DFT results

With r²SCAN+rVV10, we obtain for monoclinic BiLa6Sb3As2 (C2/m) a mean Bader charge (La) of 1.62 e, a mean Bader charge (Bi) of -1.50 e, a mean Bader charge (Sb) of -1.59 e and a mean Bader charge (As) of -1.71 e. With r²SCAN+rVV10, we obtain for the BaCu2S2(100) (Pnma)/Mg2NF(100) (I4_1/amd) interface a work of separation of 1.51 J/m², a shortest distance across of 1.95 Å and an interface dipole of 1.37 eV. Calculations on rhombohedral Sc2Se3 (R-3) with HSE06 yield an electronic permittivity of 7.46, a refractive index of 2.73, a birefringence of 0.102, a reflectance below the gap of 0.215 and an electronic polarisability of 20.1 Å³ per formula unit. Calculations on Ta7Cr (R-3m) with PBEsol yield a density of states within about 0.4 eV of the Fermi level of 1.228 states/eV per atom. Calculations on orthorhombic IrMoSi (Pnma) with PET-OMat-S (machine-learned potential) yield a lowest optical phonon at the zone centre (negative if imaginary) of 98.97 cm⁻¹. With r²SCAN, we obtain for Zr4TcPd11 (I4/mmm) a bulk modulus of 185 GPa. With HSE06, we obtain for trigonal ScBiTeO6 (P-31c) a computed band gap of 3.47 eV. Calculations on LaY2TiO (P4/mmm) with PBEsol (remark: without LO-TO splitting) yield a highest zone-center phonon of 388 cm-1. With r²SCAN, we obtain for monoclinic SrTeO3 (C2) an elastic constant (C44) of 18.9 GPa, an elastic constant (C55) of 15.9 GPa, an elastic constant (C66) of 21.1 GPa, an elastic constant (C15) of 2.1 GPa, an elastic constant (C25) of -2.1 GPa and an elastic constant (C35) of 3.2 GPa. With vdW-DF2, we obtain for rhombohedral OsRbF6 (R-3m) a volume of 17.1 Å³/atom. Calculations on tetragonal RhHfCa (P4/nmm) with r²SCAN yield a formation energy of -0.54 eV/atom. Calculations on monoclinic Bi2Y6SbTe3 (C2/m) with r²SCAN+rVV10 yield a states at the Fermi level per eV per atom of its element (Y 4d) of 0.65, a states at the Fermi level per eV per atom of its element (Bi 6s) of 0.005, a states at the Fermi level per eV per atom of its element (Bi 6p) of 0.094, a states at the Fermi level per eV per atom of its element (Sb 5s) of 0.004, a states at the Fermi level per eV per atom of its element (Sb 5p) of 0.069 and a states at the Fermi level per eV per atom of its element (Te 5s) of 0.005. Calculations on K2Ag2PaSe4 (C2/m) with HSE06 yield a computed band gap of 1.96 eV. With r²SCAN+rVV10, we obtain for PbCu(SO4)(OH)2 (P21/m) (remark: without LO-TO splitting) a highest zone-center phonon of 3567 cm-1. With AFQMC on cohesion (against r²SCAN), we obtain for tetragonal TiCa2O4 (I4/mmm) a correction by AFQMC to the cohesive energy of -0.21 eV per atom. With r²SCAN+rVV10, we obtain for trigonal Ge3TeSe2 (P-3m1) a formation energy of -0.16 eV/atom. With r²SCAN+D4, we obtain for trigonal Pt5Te6 (P-31c) a shear modulus of 14 GPa and a Young's modulus of 40 GPa. Calculations on monoclinic ReSc3O(100) (C2/m) with r²SCAN yield a surface energy of 1.39 J/m2. Calculations on orthorhombic GaIn3Ag (Cmce) with r²SCAN yield a formation energy of 0.04 eV/atom. With SCAN, we obtain for tetragonal In3Fe (P4_2/mnm) a computed band gap of 0.46 eV. With r²SCAN, we obtain for tetragonal RhNi3Y2Si4 (P-4m2) a states at the Fermi level per eV per atom of its element (Y 4d) of 0.59, a states at the Fermi level per eV per atom of its element (Ni 3d) of 0.40, a states at the Fermi level per eV per atom of its element (Rh 4d) of 0.58 and a states at the Fermi level per eV per atom of its element (Si 3p) of 0.29. With LDA+SOC, we obtain for tetragonal In2CuAsTe2 (I-4m2) a lowest optical phonon at the zone centre (negative if imaginary) of 42.41 cm⁻¹. With r²SCAN+U, we obtain for monoclinic URb2Cl6 (C2/m) a band centre from the valence band top (filled shells, Cl 3p) of -2.55 eV. Calculations on cubic Cr2MgSe4 (Fd-3m) with r²SCAN yield a vibrational free energy (50 K) of 35 meV/atom, a vibrational free energy (100 K) of 32 meV/atom, a vibrational free energy (200 K) of 15 meV/atom, a vibrational free energy (298 K) of -12 meV/atom, a vibrational free energy (600 K) of -137 meV/atom and a vibrational free energy (1000 K) of -363 meV/atom. With r²SCAN+rVV10, we obtain for trigonal Sr3Se2S (P-3m1) an elastic constant (C11) of 89.8 GPa, an elastic constant (C12) of 24.6 GPa, an elastic constant (C13) of 33.0 GPa, an elastic constant (C33) of 81.4 GPa, an elastic constant (C44) of 41.3 GPa and an elastic constant (C14) of 11.9 GPa. With r²SCAN+rVV10, we obtain for YOCl (R-3m) a mean on site force constant (Y) of 233 N/m, a mean on site force constant (O) of 179 N/m and a mean on site force constant (Cl) of 77 N/m. Calculations on cubic MgCaRb2F6 (Fm-3m) with MS2 yield a computed band gap of 7.45 eV. Calculations on hexagonal Zr5CP3 (P6_3/mcm) with r²SCAN yield an interband ε2 (3 eV) of 15 and an interband ε2 (5 eV) of 11. With a dielectric-dependent hybrid+SOC, we obtain for SrZr0.25Sn0.75O3/LaScO3 on SrZr0.25Sn0.75O3(001) a hole barrier from the first layer into the second of -0.574 eV, a computed first layer's gap of 5.327 eV and a computed second layer's gap of 6.160 eV. Calculations on Ca3NiCu3 (C2/m) with r²SCAN yield a states at the Fermi level of 0.44 per eV per atom. Calculations on the (100) surface of SrZn2AlSi (I4mm) (8.5 Å film) with SG4 (remark: doubtful: it includes the strain energy of another functional's geometry) yield a surface energy of 1.07 J/m2. Calculations on Zr4InB2Se (P-6m2) with r²SCAN (remark: doubtful) yield an electron-phonon coupling constant λ of 0.703.